Calculated properties

strontium thiocyanate (Sr(SCN)₂) in C2/m; r2SCAN; cell volume V (14 atoms) 280.8 Å³; volume per atom 20.06 Å³
Mg₄As₂Se in P6̄m2; revPBE+D3(BJ); unit-cell volume (Z = 1) 188.6 Å³; volume per atom 26.94 Å³
lithium calcium chromium oxide Li₄CaCr₃O₁₂ in I4̄; r2SCAN; cell volume V (40 atoms) 521.6 Å³
MoO₃·H₂O in P2₁/c; r2SCAN+rVV10; unit-cell volume (Z = 4) 276.4 Å³; volume per atom 9.870 Å³
CuPt-ordered GaAlAs₂; SevenNet-0 (machine-learned potential); unit cell volume (hexagonal axes) 283.7 Å³; number of formula units Z 3
α-copper indium selenide; HSE06+D3; unit cell volume (16 atoms) 380.0 Å³; volume per atom 23.75 Å³
hafnium zirconium titanium oxide Hf₂ZrTiO₈ in C2/m; PBEsol; unit cell volume (24 atoms) 286.0 Å³
In₄Al₂Se₃S₃ in Cm; PET-OMat-S+D3(BJ) (machine-learned potential); unit cell volume (24 atoms) 568.1 Å³; volume per atom 23.67 Å³